| formula | symmetry | system | functional | calculated band-gap energy [eV] |
|---|---|---|---|---|
| Mg-Zr-Zn compound MgZrZn2 | Fm-3m | (110) facet, 6.9 Å film | GAM | 0.00 |